{"formula": "GeSi2C2Sn", "sg": "P3m1", "xc": "DFT-PBEsol", "density of states within about 0.2 eV of the Fermi level [states/eV per atom]": 0.134}
{"formula": "hexagonal SrNi3CuZn", "sg": "P-6m2", "xc": "DFT (r2SCAN)", "net magnetic moment [μB/atom]": 0.0}
{"formula": "cubic MgAgZnSi", "sg": "F-43m", "xc": "SevenNet-l3i5 (machine-learned potential)", "lowest optical phonon at the zone centre (negative if imaginary) [cm⁻¹]": 91.04}
{"formula": "tetragonal Ge2SiC", "sg": "P-4m2", "xc": "GFN1-xTB (tight binding)", "volume [Å³/atom]": 18}